[r2SCAN+D4] Ti2Ga (P63/mmc): unit cell volume (6 atoms) = 95.94 Å³
[HISS] Sc2RuCu (No. 225): unit cell volume = 265.7 Å³, number of atoms in the cell = 16, volume per atom = 16.61 Å³
[PET-OMAD-S (machine-learned potential)] Hg2Al3InSe8 (No. 5): unit cell volume (28 atoms) = 724.6 Å³
[DFT (PBEsol)] NbMoN2 (No. 164): unit cell volume (Z = 1) = 40.55 Å³
[PET-OMAD-S (machine-learned potential)] Pt3Cd (No. 221): unit cell volume (Z = 1) = 62.91 Å³, volume per atom = 15.73 Å³
[r2SCAN meta-GGA] SrGaSiH (P3m1): unit cell volume = 74.90 Å³, number of formula units Z = 1
[r2SCAN meta-GGA] RbBaSbO4 (Pnma): unit cell volume (28 atoms) = 543.2 Å³
[r2SCAN meta-GGA] Li6LaAs3 (R3m): unit cell volume (hexagonal axes, 30 atoms) = 565.8 Å³